Computed values

When Na5AsS4F2 (Amm2, no. 38) is calculated with r2SCAN, the volume of the unit cell (Z = 2) is 488.4 Å³.
We ran HSE06+D3 on mercuric sulfate (HgSO4) (P-42c, no. 112) and found that its volume of the unit cell (Z = 2) is 189.6 Å³.
When scheelite-type scandium vanadate (I41/a, no. 88) is calculated with r2SCAN, the cell volume (24 atoms) is 249.8 Å³.
We ran r2SCAN on Hf4N3 (I4/mmm, no. 139) and found that its conventional cell volume is 185.2 Å³, its number of atoms in the cell is 14 and its volume per atom is 13.23 Å³.
When InSiO3 (P-31m, no. 162) is calculated with PBEsol, the conventional cell volume (Z = 2) is 135.8 Å³ and the volume per atom is 13.58 Å³.
When clathrate-I germanium is calculated with r2SCAN, the unit cell volume is 1186 Å³ and the number of atoms in the cell is 46.
When CaIn2CdCl6 (R3) is calculated with PET-OMAD-S (machine-learned potential), the unit cell volume (hexagonal axes, Z = 3) is 835.6 Å³ and the volume per atom is 27.85 Å³.
When Sr4Pd4Sn3 (C2/c, no. 15) is calculated with r2SCAN, the conventional cell volume (44 atoms) is 1135 Å³.
We ran r2SCAN on Nb2InSn (Imm2, no. 44) and found that its cell volume V is 1477 Å³, its number of formula units Z is 18 and its volume per atom is 20.51 Å³.
We ran PBE on Nb2Mo2GeSi7 (P4mm, no. 99) and found that its unit cell volume is 172.9 Å³, its number of formula units Z is 1 and its volume per atom is 14.40 Å³.
When Sc2IrCu (Fm-3m, no. 225) is calculated with LDA, the unit cell volume is 250.4 Å³, the number of formula units Z is 4 and the volume per atom is 15.65 Å³.
When IrSbTe (Pmn21, no. 31) is calculated with HSE06, the volume of the unit cell is 136.9 Å³, the number of atoms in the cell is 6 and the volume per atom is 22.81 Å³.